First-principles data

At the r2SCAN+rVV10 level, C<sub>10</sub>H<sub>18</sub>Cl<sub>3</sub>N<sub>2</sub>O<sub>5</sub>Tb (P-1) shows an electron effective mass at 3° from the normal to the ac plane of 2.2 m_e and a m<sub>e</sub>* at 3° from a of 6.4 m_e. At the hybrid DFT (HSE06) level, BaSbAsO<sub>6</sub> (P312) (remark: doubtful: it includes the strain energy of another functional's geometry) shows a ΔH<sub>f</sub> of -1.90 eV per atom. At the DFT (r2SCAN) level, Ga<sub>2</sub>Ti<sub>5</sub>C<sub>3</sub> (R-3m) shows a shear modulus μ of 129 GPa, a Young modulus of 306 GPa, a transverse contraction ratio of 0.19, a ρ<sub>calc</sub> of 5.32 g cm⁻³, a bulk modulus under hydrostatic loading of 162 GPa and an elastic anisotropy (universal index) of 0.04. At the r2SCAN+rVV10 level, InAlSe3 (Cmc21) (at 600 K) shows an a-axis lattice thermal conductivity of 2.0 W m⁻¹ K⁻¹, a LTC along the b-axis of 0.47 W m⁻¹ K⁻¹ and a c-axis lattice thermal conductivity of 1.9 W m⁻¹ K⁻¹.